BaS2 in C2/c, #15, P_S defect by r2SCAN+rVV10 with HSE06 band edges -> zero-phonon line for hole capture in charge state -1 1.54 eV, E_rel (h⁺ capture at q = -1) 0.51 eV, mean phonon energy of the q → q + 1 hole-capture transition with q = -1 33 meV, lower limit of the Huang-Rhys parameter for hole capture at q = -1 15.3, classical hole capture barrier from the configuration coordinate diagram (initial charge -1) 0.52 eV, luminescence band maximum for radiative capture of a hole by the defect with charge -1 1.03 eV
ordered In0.5Al0.5P in I-42d, #122, Va_Al defect by r2SCAN with HSE06 band edges -> zero-phonon line for hole capture in charge state -3 1.60 eV, E_rel (h⁺ capture at q = -3) 0.16 eV, mean phonon energy of the q → q + 1 hole-capture transition with q = -3 27 meV, luminescence band maximum for radiative capture of a hole by the defect with charge -3 1.44 eV
BaZnGaF7 in P21/c, #14, Al_Zn defect by r2SCAN with HSE06 band edges -> zero-phonon line for hole capture in charge state 0 6.03 eV, E_rel (h⁺ capture at q = 0) 2.73 eV, mean phonon energy of the q → q + 1 hole-capture transition with q = 0 45 meV, lower limit of the Huang-Rhys parameter for hole capture at q = 0 60.9, classical hole capture barrier from the configuration coordinate diagram (initial charge 0) 1.00 eV, luminescence band maximum for radiative capture of a hole by the defect with charge 0 3.30 eV
CuInSiS4 in I-4, Tm on In's site by r2SCAN with HSE06 band edges -> zero-phonon line for hole capture in charge state -2 2.50 eV, E_rel (h⁺ capture at q = -2) 0.50 eV, mean phonon energy of the q → q + 1 hole-capture transition with q = -2 30 meV, lower limit of the Huang-Rhys parameter for hole capture at q = -2 17.0, classical hole capture barrier from the configuration coordinate diagram (initial charge -2) 1.99 eV, luminescence band maximum for radiative capture of a hole by the defect with charge -2 2.00 eV
MgZn2S3 in Imm2, #44, Li_Zn defect by r2SCAN with HSE06 band edges -> ZPL of the conduction-band-to-defect transition (initial charge state 0) 3.11 eV, Franck-Condon shift dFC for capture of an electron by a center of charge 0 0.63 eV, mean energy of the phonons coupled to electron capture by a center of charge 0 30 meV, Huang–Rhys factor S (lower bound, electron capture, q = 0) 20.9, classical activation energy for non-radiative electron capture by a centre of charge 0 2.43 eV, vertical emission energy for radiative electron capture by the 0 state 2.48 eV
Zn4P6ON12 in I-43m, N on O's site by r2SCAN with HSE06 band edges (remark: further charges may be stable) -> ZPL of the conduction-band-to-defect transition (initial charge state 0) 3.64 eV, Franck-Condon shift dFC for capture of an electron by a center of charge 0 0.79 eV, mean energy of the phonons coupled to electron capture by a center of charge 0 51 meV, Huang–Rhys factor S (lower bound, electron capture, q = 0) 15.4, classical activation energy for non-radiative electron capture by a centre of charge 0 2.59 eV, vertical emission energy for radiative electron capture by the 0 state 2.86 eV
HfSe3 in P21/m, #11, Sb_Se defect, 2e Wyckoff site, (x, y, z) = (0.61, 0.25, 0.83) by r2SCAN+rVV10 with HSE06 band edges -> zero-phonon line for hole capture in charge state -1 0.75 eV, E_rel (h⁺ capture at q = -1) 0.20 eV, mean phonon energy of the q → q + 1 hole-capture transition with q = -1 16 meV, lower limit of the Huang-Rhys parameter for hole capture at q = -1 12.0, classical hole capture barrier from the configuration coordinate diagram (initial charge -1) 0.39 eV, luminescence band maximum for radiative capture of a hole by the defect with charge -1 0.56 eV
Sr2Bi2O2S3 in C2/m, #12, F_O defect by r2SCAN with HSE06 band edges -> zero-phonon line for hole capture in charge state 0 1.56 eV, E_rel (h⁺ capture at q = 0) 1.01 eV, mean phonon energy of the q → q + 1 hole-capture transition with q = 0 20 meV, lower limit of the Huang-Rhys parameter for hole capture at q = 0 51.9, classical hole capture barrier from the configuration coordinate diagram (initial charge 0) 0.07 eV
AlCuSTe in #9, substitutional Ho impurity at the Cu site by r2SCAN with HSE06 band edges -> ZPL of the conduction-band-to-defect transition (initial charge state +2) 1.33 eV, Franck-Condon shift dFC for capture of an electron by a center of charge +2 0.51 eV, mean energy of the phonons coupled to electron capture by a center of charge +2 24 meV, Huang–Rhys factor S (lower bound, electron capture, q = +2) 21.1, classical activation energy for non-radiative electron capture by a centre of charge +2 0.33 eV, vertical emission energy for radiative electron capture by the +2 state 0.82 eV
BaAl4O7 in Pmn21, #31, Va_Ba defect by r2SCAN with HSE06 band edges -> ZPL of the conduction-band-to-defect transition (initial charge state -1) 3.81 eV, Franck-Condon shift dFC for capture of an electron by a center of charge -1 1.40 eV, mean energy of the phonons coupled to electron capture by a center of charge -1 74 meV, classical activation energy for non-radiative electron capture by a centre of charge -1 1.04 eV, vertical emission energy for radiative electron capture by the -1 state 2.42 eV, full width at half maximum of the emission band at 300 K for electron capture at charge -1 0.80 eV
Li2SrGeS4 in I-42m, #121, Li_Ge defect by r2SCAN with HSE06 band edges -> ZPL of the conduction-band-to-defect transition (initial charge state +1) 1.87 eV, Franck-Condon shift dFC for capture of an electron by a center of charge +1 1.69 eV
HgBeS2 in I-42d, #122, Ni_Hg defect by r2SCAN with HSE06 band edges (remark: further charges may be stable) -> zero-phonon line for hole capture in charge state -1 1.92 eV, E_rel (h⁺ capture at q = -1) 0.34 eV, mean phonon energy of the q → q + 1 hole-capture transition with q = -1 40 meV, lower limit of the Huang-Rhys parameter for hole capture at q = -1 8.5, classical hole capture barrier from the configuration coordinate diagram (initial charge -1) 1.82 eV, luminescence band maximum for radiative capture of a hole by the defect with charge -1 1.57 eV